Formula	Symmetry	Method	Heat capacity at constant pressure at 300 K (r2SCAN) [J/(mol K)]
orthorhombic LiTi$_2$N$_3$	#71	r2SCAN, quasi-harmonic to first order, at constant pressure, with the electrons' part, if any	112.2
monoclinic GdNbO$_4$	#15	r2SCAN, quasi-harmonic to first order, at constant pressure, with the electrons' part, if any	117.0